Simulation summary

K5PtAgO2 [P4/mmm, no. 123] by PBEsol => conventional cell volume 257.1 Å³, number of atoms in the cell 9, volume per atom 28.57 Å³
Mn2Fe4Ni [R-3m, no. 166] by MEAM (force field) => cell volume (hexagonal axes) 248.6 Å³, number of formula units Z 3
Li8Cu3HgGe4 [P-43m, no. 215] by r2SCAN+rVV10 => unit cell volume 217.6 Å³, number of formula units Z 1
rock-salt TlBr [Fm-3m] by optB88-vdW => conventional cell volume (8 atoms) 304.4 Å³